Calculations on Sr2GeO4 [P21/c] with r²SCAN yield a rms displacement along one axis at 298 K (Sr) of 0.088 Å, a rms displacement along one axis at 298 K (Ge) of 0.070 Å and a rms displacement along one axis at 298 K (O) of 0.103 Å.

With r²SCAN, we obtain for Ta$_3$Se$_4$ [P6$_3$/m] a volume of 22 Å³ per atom.

Calculations on PbC$_4$NH$_5$S$_2$ [P$\bar{1}$] with r²SCAN yield a computed band gap of 2.4 eV.

With r²SCAN, we obtain for Sc$_3$Si$_2$ [P4/mbm] a formation energy of -0.8 eV per atom.

With GGA-PBEsol, we obtain for the (010) surface of Mn2Rh3Si [Cmmm] (18.9 Å film) a work function of 4.8 eV.

Calculations on Ag$_2$MnCl$_6$ [R$\bar{3}$] with r2SCAN+U+rVV10 shifted to the HSE06 gap yield a computed onset above band gap of 0.25 eV, an onset of direct absorption at 10 per μm of 1.77 eV, a direct absorption at 589 nm of 18 per μm and an efficiency of an ideal solar cell 0.5 μm thick by direct absorption of 24.5 %.

Calculations on Ta$_2$Ir$_2$GaSb [I$\bar{4}$2d] with r²SCAN yield a largest Pockels coefficient of 1.89 pm/V, a largest n3r of 131 pm/V and a largest n3r over the permittivity along the field of 5.25 pm/V.

Calculations on FePaV$_2$O$_8$ [Cm] with r2SCAN+U yield a computed band gap of 0.7 eV.

Calculations on the (111) surface plane of LiRh$_2$Si$_2$ [P4/mbm] with r²SCAN yield a work function of 4.3 eV.

Calculations on ScAu8Zn2 [C2/m] with r²SCAN yield a mean interband ε2 from 800 to 2500 nm of 48.

Calculations on FeCoPt$_5$ [R3m] (+0.5% uniaxial strain along [0001]) with SevenNet-l3i5 (machine-learned potential) yield a volume of 14 Å³ per atom.

With r²SCAN, we obtain for K$_4$Zn$_2$SnSi [Amm2] a field gradient Vzz (Si) of -0.75 ×10²¹ V/m² and a field gradient's asymmetry (Si) of 0.74.

Calculations on HfCoP [Pnma] with r2SCAN with spin–orbit coupling (remark: The undoped crystal's own electrons and holes change the coefficient by 10 μV/K or more up to 10²¹ per cm³ at 300 K, up to 10²¹ at 600 K and up to 10²¹ at 900 K, and the second set's often at heavier doping and lower temperature too. Those values, of which some even have their sign reversed, hang on the overlap, and on giving electrons and holes the same relaxation time. r2SCAN can close a real gap. HSE06 gives these bands no gap) yield a undoped Seebeck coefficient (300 K) of -27 μV/K, a undoped Seebeck coefficient (600 K) of -34 μV/K and a undoped Seebeck coefficient (900 K) of -39 μV/K.

Calculations on Fe(H$_2$PO$_2$)$_3$ [R$\bar{3}$] with r2SCAN+rVV10 yield an energy above hull of 107 meV/atom, a cohesive energy of 4.12 eV/atom and a density of 2.57 g/cm³.

With r2SCAN+rVV10, we obtain for FrPdPo [C2/m] a formation energy of -0.6 eV per atom.

Calculations on Cu$_2$ZrS$_3$ [C2/m] with GGA-PBEsol yield a formation energy of -0.9 eV per atom.